DFT results

| compound | symmetry | functional | Cp at 300 K (MLIP) [J/(mol K)] |
|---|---|---|---|
| Dy2Hg2Sn | P4/mbm, tetragonal | a learned potential, quasi-harmonic to first order, at constant pressure, on a structure that the potential relaxed and DFT didn't | 126.5 |
| Na3GdMn2O6 | P-1, triclinic | a learned potential, quasi-harmonic to first order, at constant pressure, on a structure that the potential relaxed and DFT didn't | 251 |
| Yb2NiAg2Zn4 | Cm, monoclinic | PET-OMat, quasi-harmonic to first order, at constant pressure (on a structure that the potential relaxed and DFT didn't) | 225.0 |
| Cr8Al3B6 | Cmmm | a learned potential, quasi-harmonic to first order, at constant pressure, on a structure that the potential relaxed and DFT didn't | 314 |